First-principles data

Within CAM-B3LYP, ordered MgS0.5Te0.5 [#156] is found to have a lowest optical phonon at the zone centre (negative if imaginary) of 72.76 cm⁻¹. B2PSb [#115] (on the lattice of B2PAs) was studied in MACE-MPA-0 (machine-learned potential), where its lowest optical phonon at the zone centre (negative if imaginary) equals 131.7 cm⁻¹. BaPbSn2O6 [R32] was studied in SevenNet-l3i5 (machine-learned potential), where its lowest optical phonon at the zone centre (negative if imaginary) equals -76.33 cm⁻¹. Within PET-MAD-S 1.6 (machine-learned potential), CuBaF3 [#221] is found to have a lowest optical phonon at the zone centre (negative if imaginary) of -58.57 cm⁻¹. Within PET-OMat-S (machine-learned potential), CoPd7 [#139] is found to have a lowest optical phonon at the zone centre (negative if imaginary) of 99.35 cm⁻¹. ordered K0.5Rb0.5TlO [#8] (-2.4% biaxial strain in the (010) plane) was studied in r2SCAN, where its lowest optical phonon at the zone centre (negative if imaginary) equals 53.56 cm⁻¹, its mean electronic relative permittivity equals 4.632 and its long-wavelength refractive index (mean over directions) equals 2.152. fluorite CdF2 [#225] was studied in rev-vdW-DF2, where its lowest optical phonon at the zone centre (negative if imaginary) equals 218.6 cm⁻¹. ZrSn2S5Se [P3m1] (+1.6% biaxial strain in the (0001) plane) was studied in PET-OMat-S+D3(BJ) (machine-learned potential), where its lowest optical phonon at the zone centre (negative if imaginary) equals 23.46 cm⁻¹. Within PET-MAD-S 1.6 (machine-learned potential), Rb2NaBaF6 [#225] is found to have a lowest optical phonon at the zone centre (negative if imaginary) of -84.50 cm⁻¹. Nb5Ga [P2/m] (+1.5% uniaxial strain along [100]) was studied in MACE-MPA-0 (machine-learned potential), where its lowest optical phonon at the zone centre (negative if imaginary) equals 84.90 cm⁻¹. Within HSE06, Hf2S [#194] is found to have a lowest optical phonon at the zone centre (negative if imaginary) of 81.29 cm⁻¹. Within HSE12s, TiIn3 [#139] is found to have a lowest optical phonon at the zone centre (negative if imaginary) of 79.48 cm⁻¹. Ca4La4IrRu [#139] (-0.5% biaxial strain in the (001) plane) was studied in PET-OMat-S (machine-learned potential), where its lowest optical phonon at the zone centre (negative if imaginary) equals -34.47 cm⁻¹. Within PBEsol, WRu4Al3 [#123] is found to have a lowest optical phonon at the zone centre (negative if imaginary) of 129.2 cm⁻¹, a resistivity from phonons at 300 K (in the basal plane) of 9.744 μΩ cm, a resistivity from phonons at 300 K (along c) of 12.48 μΩ cm, an electron-phonon coupling constant λ of 0.176 and an electrons' mean free path at 300 K of 18.95 nm. Within PBEsol, Cd3WN4 [#121] is found to have a lowest optical phonon at the zone centre (negative if imaginary) of 86.53 cm⁻¹, a mean lattice thermal conductivity at 300 K of 12.18 W/(m K), a lattice thermal conductivity across the c axis at 300 K of 12.48 W/(m K) and a mean lattice thermal conductivity at 300 K with a single isotope of each element of 12.48 W/(m K). Within r2SCAN, Ru3WO8 [Immm] is found to have a lowest optical phonon at the zone centre (negative if imaginary) of -192.2 cm⁻¹. ordered Ge0.6Si0.4 [#166] (+4.5% biaxial strain in the (0001) plane) was studied in LDA, where its lowest optical phonon at the zone centre (negative if imaginary) equals 53.67 cm⁻¹. Ag2ZnSiO4 [Pc] (-3% biaxial strain in the (001) plane) was studied in PBEsol, where its lowest optical phonon at the zone centre (negative if imaginary) equals 37.84 cm⁻¹. Within PET-OMat-S (machine-learned potential), Ag3Ga [#221] (+0.8% biaxial strain in the (111) plane) is found to have a lowest optical phonon at the zone centre (negative if imaginary) of 74.49 cm⁻¹. Within PBEsol, SrCoO6I [#149] (on the lattice of SrRhO6I) is found to have a lowest optical phonon at the zone centre (negative if imaginary) of 112.0 cm⁻¹. Within SevenNet-0+D3(BJ) (machine-learned potential), LaSnN2I [#11] (at 2 GPa) (remark: doubtful: it relaxed to a cell whose proportions differ from the given one's by over 8%) is found to have a lowest optical phonon at the zone centre (negative if imaginary) of 48.30 cm⁻¹. BaZrSe3 [#65] (on the lattice of BaZrS3) was studied in PBEsol, where its lowest optical phonon at the zone centre (negative if imaginary) equals -52.58 cm⁻¹. SnSi7 [Pmm2] was studied in r2SCAN, where its lowest optical phonon at the zone centre (negative if imaginary) equals 87.69 cm⁻¹. Within PBEsol, RbMgBi [#129] is found to have a lowest optical phonon at the zone centre (negative if imaginary) of 52.04 cm⁻¹, a mean lattice thermal conductivity at 300 K of 2.430 W/(m K), a lattice thermal conductivity across the c axis at 300 K of 3.175 W/(m K), a lattice thermal conductivity along the c axis at 300 K of 0.940 W/(m K) and a mean lattice thermal conductivity at 300 K with a single isotope of each element of 2.493 W/(m K).